DFT results

1. lanthanum cobalt germanide (LaCoGe₂) (Cmcm): r²SCAN phonon entropy at 50 K 14.4 J/(mol K), phonon entropy at 100 K 50.0 J/(mol K), phonon entropy at 200 K 106.0 J/(mol K), phonon entropy at 298 K 142.8 J/(mol K), phonon entropy at 600 K 210.8 J/(mol K), phonon entropy at 1000 K 261.6 J/(mol K)
2. PdCuAsO (P4/nmm), (001)-plane biaxial strain: -0.75%: PBEsol+DMFT electronic specific-heat coefficient γ 11.796 mJ/(mol K²)
3. C₆H₈FeN₁₀O₂S₂ (C2/c): r2SCAN+rVV10 E_above_hull 338 meV atom⁻¹, atomisation energy per atom 4.52 eV per atom, total density of states (TDOS) at E_F 0.10 per eV per atom, band-structure Sommerfeld coefficient γ_band 7.0 mJ/(mol K²), density 1.78 g/cm^3
4. FeB-type YPt (Pnma): r²SCAN heat capacity C_p at 300 K 50.2 J/(mol K), specific heat (300 K) 0.177 J/g·K, C_el 0.8 J/(mol K)
5. Ti-V-Ir compound Ti₂VIr (Ama2): r²SCAN E_above_hull 77 meV atom⁻¹, atomisation energy per atom 5.88 eV per atom, total density of states (TDOS) at E_F 0.86 per eV per atom, band-structure Sommerfeld coefficient γ_band 8.12 mJ/(mol K²), density 9.45 g/cm^3, formation energy with SOC -0.597 eV per atom
6. Ti6CON (P42nm): r²SCAN E_above_hull 8 meV atom⁻¹, atomisation energy per atom 6.22 eV per atom, total density of states (TDOS) at E_F 0.48 per eV per atom, band-structure Sommerfeld coefficient γ_band 10.08 mJ/(mol K²), density 4.86 g/cm^3
7. SrCuGa (P-62m): r²SCAN E_above_hull 147 meV atom⁻¹, atomisation energy per atom 3.05 eV per atom, total density of states (TDOS) at E_F 0.50 per eV per atom, band-structure Sommerfeld coefficient γ_band 3.54 mJ/(mol K²), density 5.57 g/cm^3
8. amorphous Ta70Zr30 oxide: r2SCAN+rVV10 (remark: a learned potential made the glass) vibrational entropy at 300 K 2.39 k_B per atom, zero-point vibrational energy 70.9 meV atom⁻¹
9. palladium platinum antimonide (PdPt₆Sb) (P4/mmm): r²SCAN E_above_hull 68 meV atom⁻¹, atomisation energy per atom 5.18 eV per atom, total density of states (TDOS) at E_F 1.15 per eV per atom, band-structure Sommerfeld coefficient γ_band 21.60 mJ/(mol K²), density 18.34 g/cm^3, formation energy with SOC -0.073 eV per atom
10. ZnF2 (Pbcn): first-order quasi-harmonic phonons in HSE06 (with r2SCAN's k-mesh correction) HSE06 bulk modulus (Reuss average) at 300 K 97.7 GPa, HSE06 mean CLTE, 300 K to 1000 K 13.0 ppm/K, HSE06 direction-averaged linear CTE at 300 K 11.5 ppm/K, average Grüneisen parameter at 300 K (HSE06) 1.11, HSE06 isobaric heat capacity at 300 K 66.0 J/(mol K), thermal pressure coefficient γ_V at 300 K calculated with HSE06 3.43 MPa/K; vs lab value: ZnF2 (P42/mnm): linear thermal expansion coefficient 9.8 10⁻⁶/K, heat capacity 65.65 J/(mol K) (298.15 K); ZnF2 (rutile, P42/mnm): bulk modulus 110.54 GPa (298 K, adiabatic, Hill average of single-crystal constants, ultrasonic pulse), Grüneisen parameter 0.969 (296 K, thermodynamic, from Hill average bulk modulus, ultrasonic pulse)
11. Co-Rh-Pt compound Co₂RhPt (P4/mmm): r²SCAN E_above_hull 20 meV atom⁻¹, atomisation energy per atom 5.22 eV per atom, total density of states (TDOS) at E_F 0.75 per eV per atom, band-structure Sommerfeld coefficient γ_band 7.04 mJ/(mol K²), density 13.23 g/cm^3, formation energy with SOC -0.067 eV per atom
12. CoPt6Ni5 (Immm): PBEsol+DMFT electronic specific-heat coefficient γ 106.49 mJ/(mol K²)